{"compound": "CdBeZn2O4", "space_group": "I-42m", "method": "DFT (PBEsol)", "softest optical mode frequency at q = 0 (negative if unstable) [cm^-1]": 113.4}
{"compound": "CoAuNi", "space_group": "I4mm, tetragonal", "method": "hybrid DFT (HSE06)", "remark": "doubtful: the cell isn't fully relaxed", "softest optical mode frequency at q = 0 (negative if unstable) [cm^-1]": 103.2}
{"compound": "Ti3VIn2", "space_group": "P4/mmm, tetragonal", "system": "10 GPa", "method": "HISS+SOC", "softest optical mode frequency at q = 0 (negative if unstable) [cm^-1]": 87.94}
{"compound": "beta-Sn", "space_group": "I41/amd", "method": "hybrid DFT (HSE06)", "softest optical mode frequency at q = 0 (negative if unstable) [cm^-1]": 47.35}
{"compound": "HfCoCuSi2", "space_group": "I-4m2, tetragonal", "method": "DFT (PBEsol)", "softest optical mode frequency at q = 0 (negative if unstable) [cm^-1]": 126.7}
{"compound": "K2Sn2TeSe5", "space_group": "P1, triclinic", "method": "MACE-MPA-0 (machine-learned potential)", "softest optical mode frequency at q = 0 (negative if unstable) [cm^-1]": 33.88}
{"compound": "TaNi2Pb", "space_group": "Fm-3m, cubic", "method": "DFT (PBEsol)", "softest optical mode frequency at q = 0 (negative if unstable) [cm^-1]": 110.0}
{"compound": "TlKCl2", "space_group": "R-3m, rhombohedral", "method": "DFT (r2SCAN)", "softest optical mode frequency at q = 0 (negative if unstable) [cm^-1]": 50.79}
{"compound": "K2ZnGeCl6", "space_group": "R3, rhombohedral", "method": "DFT (r2SCAN)", "softest optical mode frequency at q = 0 (negative if unstable) [cm^-1]": 32.70}
{"compound": "Pb4SiGe5", "space_group": "Cm", "system": "on the lattice of Sn4SiGe5", "method": "DFT (PBEsol)", "softest optical mode frequency at q = 0 (negative if unstable) [cm^-1]": 14.94}
{"compound": "Rb2ScO6Cl", "space_group": "Fm-3m, cubic", "method": "DFT (PBEsol)", "softest optical mode frequency at q = 0 (negative if unstable) [cm^-1]": -219.0}
{"compound": "Ca3Cd2As4", "space_group": "C2/m, monoclinic", "method": "PET-OMat-S (machine-learned potential)", "softest optical mode frequency at q = 0 (negative if unstable) [cm^-1]": 48.37}
{"compound": "Rb4RhO4", "space_group": "C2/m, monoclinic", "method": "hybrid DFT (HSE06)", "softest optical mode frequency at q = 0 (negative if unstable) [cm^-1]": 71.10}
{"compound": "Na6CrS4", "space_group": "P63mc", "method": "PET-OMat-S (machine-learned potential)", "softest optical mode frequency at q = 0 (negative if unstable) [cm^-1]": 37.17}
{"compound": "Rh3NiGa2", "space_group": "P-3m1", "system": "+2.25% shear strain between [0001] and [11-20]", "method": "PET-OMat-S (machine-learned potential)", "softest optical mode frequency at q = 0 (negative if unstable) [cm^-1]": 110.8}
{"compound": "CdAlSiN3", "space_group": "P21, monoclinic", "method": "DFT (PBEsol)", "softest optical mode frequency at q = 0 (negative if unstable) [cm^-1]": 110.7, "mean high-frequency relative permittivity": 5.410, "zero-frequency electronic refractive index (directional average)": 2.326}